DFT results

* rhombohedral Fr2ZrTe3O12 (R-3m): DFT (r2SCAN) Eg (r2SCAN, no SOC) 2.43 eV